formula; space group; functional; result
cubic Mg8Sn4Bi; #221; DFT (r2SCAN); states at Fermi level with spin-orbit coupling 0.23 per eV per atom
CaIrIn; Pnma; DFT (r2SCAN); states at Fermi level with spin-orbit coupling 0.47 per eV per atom
Hg5InI; Imm2; DFT (r2SCAN); states at Fermi level with spin-orbit coupling 0.13 per eV per atom
rhombohedral Y4PtZn2Al; #166; DFT (r2SCAN); "states at Fermi level with spin-orbit coupling 0.46 per eV per atom; cohesive energy with spin-orbit coupling 4.14 eV/atom"
orthorhombic Sr2BiTe; #63; r²SCAN+rVV10; states at Fermi level with spin-orbit coupling 0.25 per eV per atom
monoclinic Y4GeBiTe2; #10; r²SCAN+rVV10; states at Fermi level with spin-orbit coupling 0.27 per eV per atom
orthorhombic MnAuGa; #71; DFT (r2SCAN); states at Fermi level with spin-orbit coupling 0.25 per eV per atom
cubic HfNiCuAl; #216; DFT (r2SCAN); "states at Fermi level with spin-orbit coupling 0.40 per eV per atom; cohesive energy with spin-orbit coupling 5.03 eV/atom"
tetragonal NbRh2Ir; #123; DFT (r2SCAN); "states at Fermi level with spin-orbit coupling 0.42 per eV per atom; cohesive energy with spin-orbit coupling 6.43 eV/atom"
orthorhombic Ge3AsTe4; #44; r²SCAN+rVV10; states at Fermi level with spin-orbit coupling 0.32 per eV per atom
rhombohedral Sr4Te3; #166; r²SCAN+rVV10; states at Fermi level with spin-orbit coupling 0.19 per eV per atom
Ca5IrAu2; Pbam; DFT (r2SCAN); states at Fermi level with spin-orbit coupling 0.35 per eV per atom
orthorhombic Ta3NiC; #63; DFT (r2SCAN); "states at Fermi level with spin-orbit coupling 0.72 per eV per atom; cohesive energy with spin-orbit coupling 7.43 eV/atom"
Cr2NiIr8; C2/m; DFT (r2SCAN); "states at Fermi level with spin-orbit coupling 0.93 per eV per atom; cohesive energy with spin-orbit coupling 5.81 eV/atom"
tetragonal VRh2Au2; #139; DFT (r2SCAN); states at Fermi level with spin-orbit coupling 0.69 per eV per atom
orthorhombic LiNpZrSe4; #74; r²SCAN+rVV10; states at Fermi level with spin-orbit coupling 0.13 per eV per atom
BiCrO4; Fddd; r²SCAN+U; states at Fermi level with spin-orbit coupling 0.13 per eV per atom
triclinic Pd2Au3Bi2; #2; DFT (r2SCAN); states at Fermi level with spin-orbit coupling 0.42 per eV per atom
Ca4AmN5; I4/m; DFT (r2SCAN); states at Fermi level with spin-orbit coupling 0.27 per eV per atom
triclinic SrZnOsO5; #2; DFT (r2SCAN); states at Fermi level with spin-orbit coupling 0.28 per eV per atom
monoclinic Ta3Nb3Pd2; #12; DFT (r2SCAN); states at Fermi level with spin-orbit coupling 0.87 per eV per atom
rhombohedral TlNi2IrO6; #146; r²SCAN+U; states at Fermi level with spin-orbit coupling 0.15 per eV per atom
tetragonal LaAu2Si2; #139; DFT (r2SCAN); states at Fermi level with spin-orbit coupling 0.27 per eV per atom
PtAuIn; Pmc21; DFT (r2SCAN); states at Fermi level with spin-orbit coupling 0.30 per eV per atom